When marcasite-type iron diselenide is calculated with r2SCAN meta-GGA, the ratio of bulk modulus to shear modulus is 1.23, the longitudinal wave velocity is 6.02 km/s, the shear wave velocity is 3.76 km/s, the average sound velocity is 4.15 km/s, the Debye temperature θ_D is 485 K and the minimum phonon thermal conductivity is 1.2 W/(m·K). Measurements on FeSe2 (Pnnm) find a Debye temperature of 366 K (calorimetric, near 0 K, from T^3 law).